PBEsol gives AuInCr₄Te₈ [F4̄3m, no. 216] a unit cell volume (Z = 4) of 1485 Å³. PET-OMAD-S (machine-learned potential) predicts that GeSi₂C₂Sn [Cm, no. 8] has a conventional cell volume of 180.0 Å³ and a number of formula units Z of 2. PBEsol gives BaMgO₂ [Pmma, no. 51] (remark: doubtful: two programs disagree under PBEsol) a unit-cell volume of 144.3 Å³, a number of formula units Z of 2 and a volume per atom of 18.04 Å³. r2SCAN gives Sm₂Au₉Al₁₄ [I4/mmm, no. 139] a unit-cell volume of 937.5 Å³ and a number of formula units Z of 2.